When BaGaH5 (F-43m) is calculated with r2SCAN, the total spin moment is 0.00 μB/formula unit.

We ran r2SCAN on cubic K3TeO4F (P-43m) and found that its magnetic moment is 0.00 μB per formula unit.